Simulation summary

1. chalcopyrite copper aluminium disulphide: DFT-PBEsol cell volume (Z = 4) 291.0 Å³
2. ordered HgTe0.75Se0.25 [Pmn21, no. 31]: r2SCAN+rVV10 conventional cell volume (16 atoms) 532.2 Å³
3. TaNb6Pd [Pm-3, no. 200]: hybrid DFT (HSE06) conventional cell volume (8 atoms) 141.9 Å³
4. Zr4CN2 [I4/mmm, no. 139]: DFT-PBEsol (remark: doubtful) cell volume V (14 atoms) 193.1 Å³
5. LuMnB2 [Pnma, no. 62]: DFT (r2SCAN) volume of the conventional unit cell 184.5 Å³, number of atoms in the cell 16, volume per atom 11.53 Å³
6. In3AlAs4 [P3m1]: DFT-PBEsol unit cell volume 214.2 Å³, number of formula units Z 1
7. U3Ir4Ge4 [Immm, no. 71]: DFT (r2SCAN) unit-cell volume 418.2 Å³, number of formula units Z 2, volume per atom 19.01 Å³
8. Ag7Hg4AlSn3TcTe8Se8 [P1, no. 1]: r2SCAN+rVV10 conventional cell volume (32 atoms) 951.4 Å³